Simulation summary

According to r2SCAN meta-GGA, MoFe4Ir [F-43m] has an energy above the hull (EAH) of 147 meV atom⁻¹, an atomization energy per atom of 5.21 eV atom⁻¹, a density of states at the Fermi level of 0.76 per eV per atom, a bare linear specific-heat coefficient γ_b of 10.80 mJ/(mol K²), a D_calc of 11.28 g/cm³ and a formation energy with SOC of 0.023 eV atom⁻¹. At the r2SCAN+rVV10 level, monoclinic La4PtAsS2 [P2/m] shows an energy above the hull (EAH) of 81 meV atom⁻¹, an atomization energy per atom of 5.97 eV atom⁻¹, a density of states at the Fermi level of 0.64 per eV per atom, a bare linear specific-heat coefficient γ_b of 12.00 mJ/(mol K²), a D_calc of 6.85 g/cm³ and a formation energy with SOC of -1.925 eV atom⁻¹. At the r2SCAN meta-GGA level, orthorhombic Ti4RhN2 [Cmcm] shows an energy above the hull (EAH) of 31 meV atom⁻¹, an atomization energy per atom of 6.22 eV atom⁻¹, a density of states at the Fermi level of 0.41 per eV per atom, a bare linear specific-heat coefficient γ_b of 6.79 mJ/(mol K²) and a D_calc of 6.23 g/cm³. At the r2SCAN meta-GGA level, Fe3Ni3P2 [C2] shows an energy above the hull (EAH) of 4 meV atom⁻¹, an atomization energy per atom of 4.71 eV atom⁻¹, a density of states at the Fermi level of 0.44 per eV per atom, a bare linear specific-heat coefficient γ_b of 8.24 mJ/(mol K²) and a D_calc of 7.57 g/cm³. At the r2SCAN meta-GGA level, orthorhombic Co3Ta2S8 [Pbam] shows an energy above the hull (EAH) of 72 meV atom⁻¹, an atomization energy per atom of 4.91 eV atom⁻¹, a density of states at the Fermi level of 0.21 per eV per atom, a bare linear specific-heat coefficient γ_b of 6.4 mJ/(mol K²), a D_calc of 5.40 g/cm³ and a formation energy with SOC of -0.776 eV atom⁻¹. At the r2SCAN meta-GGA level, monoclinic SrCuAu11 [C2/m] shows an energy above the hull (EAH) of 10 meV atom⁻¹, an atomization energy per atom of 3.56 eV atom⁻¹, a density of states at the Fermi level of 0.24 per eV per atom, a bare linear specific-heat coefficient γ_b of 7.4 mJ/(mol K²), a D_calc of 15.72 g/cm³ and a formation energy with SOC of -0.223 eV atom⁻¹. At the r2SCAN meta-GGA level, cubic PuPt5 [F-43m] shows an energy above the hull (EAH) of 88 meV atom⁻¹, an atomization energy per atom of 5.86 eV atom⁻¹, a density of states at the Fermi level of 0.85 per eV per atom, a bare linear specific-heat coefficient γ_b of 12.12 mJ/(mol K²), a D_calc of 19.28 g/cm³ and a formation energy with SOC of -0.583 eV atom⁻¹. When PuPt5 (phase not stated) is measured, the formation enthalpy is -265 kJ/mol (298 K, Knudsen effusion mass spectrometry). At the r2SCAN meta-GGA level, Fe2Co3Pt [P-1] shows an energy above the hull (EAH) of 128 meV atom⁻¹, an atomization energy per atom of 4.95 eV atom⁻¹, a density of states at the Fermi level of 0.63 per eV per atom, a bare linear specific-heat coefficient γ_b of 8.88 mJ/(mol K²), a D_calc of 11.02 g/cm³ and a formation energy with SOC of -0.083 eV atom⁻¹. According to r2SCAN meta-GGA, cubic CeIr2Zn20 [Fd-3m] has an energy above the hull (EAH) of 9 meV atom⁻¹, an atomization energy per atom of 2.31 eV atom⁻¹, a density of states at the Fermi level of 0.34 per eV per atom, a bare linear specific-heat coefficient γ_b of 18.2 mJ/(mol K²), a D_calc of 8.62 g/cm³ and a formation energy with SOC of -0.233 eV atom⁻¹. According to r2SCAN meta-GGA, rhombohedral Ca2Y2In3 [R-3m] has an energy above the hull (EAH) of 95 meV atom⁻¹, an atomization energy per atom of 3.28 eV atom⁻¹, a density of states at the Fermi level of 0.69 per eV per atom, a bare linear specific-heat coefficient γ_b of 11.41 mJ/(mol K²) and a D_calc of 4.70 g/cm³. At the r2SCAN meta-GGA level, orthorhombic NbVAu [Fmm2] shows an energy above the hull (EAH) of 90 meV atom⁻¹, an atomization energy per atom of 4.91 eV atom⁻¹, a density of states at the Fermi level of 0.64 per eV per atom, a bare linear specific-heat coefficient γ_b of 4.56 mJ/(mol K²), a D_calc of 11.55 g/cm³ and a formation energy with SOC of -0.095 eV atom⁻¹. At the r2SCAN meta-GGA level, C15 ZrMo2 shows an energy above the hull (EAH) of 0.0 meV atom⁻¹, an atomization energy per atom of 5.78 eV atom⁻¹, a density of states at the Fermi level of 0.50 per eV per atom, a bare linear specific-heat coefficient γ_b of 3.54 mJ/(mol K²) and a D_calc of 8.58 g/cm³. Experimentally, it has a density of 8605 kg/m³ (C15 Laves, polycrystal, theoretical density from lattice constant, XRD).